## WO₂ (tungsten dioxide) (#160), sheet, 2 layers
PBE+D3(BJ) results
energy of cleavage: 0.50 J/m2

## cubic CaZrF6 (Fm-3m)
PBE0 results
computed minimum vertical gap between the valence and conduction bands: 10.12 eV
calculated density: 2.61 g cm⁻³
energy above the lowest-energy combination of other phases: -36 meV/atom